{"compound": "Ag2SnTeSe2", "space_group": "Cmc21", "method": "r2SCAN+rVV10", "S_vib(50 K) [J/(mol K)]": 70.8, "S_vib(100 K) [J/(mol K)]": 138.6, "S_vib(200 K) [J/(mol K)]": 229.2, "S_vib(298 K) [J/(mol K)]": 286.2, "S_vib(600 K) [J/(mol K)]": 388.8, "S_vib(1000 K) [J/(mol K)]": 465.0}
{"compound": "K2PdC2", "space_group": "P-3m1, trigonal", "method": "r²SCAN", "S_vib(50 K) [J/(mol K)]": 25.5, "S_vib(100 K) [J/(mol K)]": 64.0, "S_vib(200 K) [J/(mol K)]": 121.0, "S_vib(298 K) [J/(mol K)]": 161.0, "S_vib(600 K) [J/(mol K)]": 238.0, "S_vib(1000 K) [J/(mol K)]": 298.0}
{"compound": "ScHBrCl", "space_group": "P63mc", "method": "r2SCAN+rVV10", "S_vib(50 K) [J/(mol K)]": 7.2, "S_vib(100 K) [J/(mol K)]": 27.6, "S_vib(200 K) [J/(mol K)]": 65.6, "S_vib(298 K) [J/(mol K)]": 93.2, "S_vib(600 K) [J/(mol K)]": 149.6, "S_vib(1000 K) [J/(mol K)]": 196.0}
{"compound": "LiMnO(PO4)", "space_group": "P-1, triclinic", "method": "r2SCAN+U", "S_vib(50 K) [J/(mol K)]": 4.0, "S_vib(100 K) [J/(mol K)]": 21.6, "S_vib(200 K) [J/(mol K)]": 69.6, "S_vib(298 K) [J/(mol K)]": 115.2, "S_vib(600 K) [J/(mol K)]": 224.0, "S_vib(1000 K) [J/(mol K)]": 316.8}